Calculated properties

Within r2SCAN+SOC, W<sub>3</sub>Mo<sub>3</sub>Al<sub>2</sub> [No. 115] is found to have a cell volume (8 atoms) of 123.3 Å³ and a volume per atom of 15.41 Å³.
Within r2SCAN+D3(BJ)-ATM, GaNbO<sub>4</sub> [No. 12] is found to have a cell volume of 297.3 Å³ and a number of formula units Z of 4.
Cd3HgZn2S6 [Cm] was studied in PBE, where its cell volume (Z = 2) equals 579.8 Å³.
BeInGeN<sub>3</sub> [No. 9] was studied in r²SCAN, where its cell volume equals 264.5 Å³, its number of atoms in the cell equals 24 and its volume per atom equals 11.02 Å³.
Within BLYP, hR24-WB<sub>3</sub> [No. 166] is found to have a cell volume (hexagonal axes) of 228.8 Å³ and a number of formula units Z of 6.
CaAu<sub>2</sub>O<sub>4</sub> [No. 88] was studied in MACE-MPA-0 (machine-learned potential), where its cell volume (Z = 4) equals 380.3 Å³.
Li<sub>3</sub>RhGe [No. 160] was studied in PBEsol, where its cell volume (hexagonal axes, 15 atoms) equals 206.0 Å³.
Nb<sub>4</sub>Pd [No. 12] was studied in MACE-MPA-0 (machine-learned potential), where its cell volume equals 175.8 Å³ and its number of atoms in the cell equals 10.